DFT results

| Formula | Space group | Theory | Result |
|---|---|---|---|
| Fe3Pd | P4/mmm, tetragonal | r2SCAN | average Bader volume of Fe 11.5 Å³; average Bader volume of Pd 16.7 Å³ |
| La4Ag3O4S4 | I-42m, tetragonal | r2SCAN | average Bader volume of Ag 19.2 Å³; average Bader volume of La 19.5 Å³; average Bader volume of O 12.9 Å³; average Bader volume of S 26.4 Å³ |
| YNi8In3 | R3m, rhombohedral | r2SCAN | average Bader volume of Y 13.5 Å³; average Bader volume of Ni 13.0 Å³; average Bader volume of In 16.5 Å³ |
| Mn2NbV3O12 | P1, triclinic | r²SCAN+U | average Bader volume of Mn 10.1 Å³; average Bader volume of Nb 9.5 Å³; average Bader volume of V 6.6 Å³; average Bader volume of O 13.3 Å³ |